Computed values

With HSE, we obtain for KFeP2S7 in C2 a calculated smallest direct gap of 2.20 eV.
With r²SCAN, we obtain for the Fe6CoPd (1 1 0) surface in P4/mmm, #123 a vacuum work function of 4.6 eV.
With r²SCAN, we obtain for Nb6CoGa2 in P-62m a lightness in the CIE L*a*b* color space of 80, a CIELAB red-green coordinate a* of 0.00, a b* coordinate in CIELAB colour space of 3 and a C* value in CIELAB color space of 3.
With HSE, we obtain for PbN2Br2 in C2/m, #12 a calculated band gap of 3.6 eV.